DFT results

chromium trihydride (Pm-3m, cubic) was studied in r2SCAN (remark: another spin order may be lower), where its magnetic moment equals 2.68 μB per formula unit.
L11 CuPt (R-3m, rhombohedral) was studied in r²SCAN+rVV10, where its total magnetic moment per formula unit equals 0.00 μB.
Within rSCAN, copper chromite (Fd-3m, cubic) is found to have a net magnetic moment per formula unit of 5.00 μB.
BiCo3O8 (R-3m, rhombohedral) was studied in PBE (remark: another spin order may be lower), where its magnetic moment equals 2.00 μB per formula unit.
As4C12F31IN12 (P1, triclinic) was studied in HSE06+D3, where its magnetic moment equals 0.00 μB/formula unit.
LuSe2Tl (R-3m, rhombohedral) was studied in r2SCAN, where its magnetic moment per formula unit equals 0.00 μB.
Within r2SCAN, InNbO3 (C2/m, monoclinic) is found to have a total spin moment per formula unit of 0.00 μB.
Within r2SCAN, In4Pd3Pt (Im-3m, cubic) is found to have a magnetic moment of 0.00 μB/formula unit.
Within r2SCAN, sodium monouranate (Cmmm, orthorhombic) is found to have a magnetic moment of 0.00 μB/formula unit.
Within r2SCAN, rock-salt RbBr (Fm-3m) is found to have a total spin moment of 0.00 μB per formula unit.
MgMn (Pm-3m, cubic) was studied in WC (remark: not the ground state), where its net magnetic moment per formula unit equals 3.21 μB.
Ag3Ba2P4Ta (P42/nnm, tetragonal) was studied in r2SCAN, where its total magnetic moment per formula unit equals 0.00 μB.
CoFe4Ga5 (P4/mmm, tetragonal) was studied in rMS-RPBEl (remark: another spin order may be lower), where its magnetic moment equals 2.21 μB per formula unit.
Within r2SCAN, Ba4Ir2LaLiO12 (R-3m, rhombohedral) is found to have a net moment per formula unit of 0.00 μB.
Within r²SCAN+rVV10, Ba5Ru2O9I2 (R-3m) is found to have a total spin moment of 0.00 μB per formula unit.
Within r2SCAN, GeTe15Zr9 (P3m1, trigonal) is found to have a total magnetic moment of 0.00 μB/formula unit.
Cu2Mg (Cmcm, orthorhombic) was studied in r²SCAN+rVV10, where its magnetic moment equals 0.00 μB per formula unit.
F10S9Sm8Sr2 (I-4m2, tetragonal) was studied in r2SCAN (remark: 4f moments left out), where its magnetic moment per formula unit equals 0.00 μB.
Within PBEsol, Co2GeIrNi3Si5 (Pmm2, orthorhombic) (remark: another spin order may be lower) is found to have a total magnetic moment of 0.80 μB/formula unit.
Within r2SCAN, Ga2Ni6Y3 (Im-3m, cubic) is found to have a magnetic moment per formula unit of 0.00 μB.
Within r2SCAN, CuFe3HfNb (R3m, rhombohedral) is found to have a total magnetic moment of 0.00 μB/formula unit.
Within r2SCAN, CrP2V (P-6m2, hexagonal) is found to have a magnetic moment per formula unit of 0.00 μB.
Within r2SCAN, Al2CGa2 (R-3m, rhombohedral) is found to have a total spin moment of 0.00 μB/formula unit.
GeNb2O7 (Cm, monoclinic) was studied in r²SCAN+rVV10, where its magnetic moment equals 0.00 μB/formula unit.
Within r²SCAN+rVV10, CaCl6Cs4 (R-3c, rhombohedral) is found to have a magnetic moment per formula unit of 0.00 μB.
Within r2SCAN, Mg7Pb5Rb6 (I4mm, tetragonal) is found to have a magnetic moment of 0.00 μB per formula unit.
U2O2Te (P-3m1) was studied in r2SCAN, where its net magnetic moment equals 0.00 μB per formula unit.
TaTe2 (P-62c) was studied in r²SCAN+rVV10 (remark: the magnetic order is undecided), where its magnetic moment per formula unit equals 0.00 μB.
Within r²SCAN+rVV10, BaSiO2S (P212121) is found to have a net moment of 0.00 μB/formula unit.
F5FeNi (C2/c, monoclinic) was studied in PBE+U (remark: another spin order may be lower), where its total magnetic moment per formula unit equals 3.00 μB.
KMgSn (P4/nmm, tetragonal) was studied in PBE, where its magnetic moment per formula unit equals 0.00 μB.
Within r2SCAN, CoFe4Sm (P-6m2, hexagonal) (remark: 4f moments left out) is found to have a total magnetic moment of 11.46 μB per formula unit.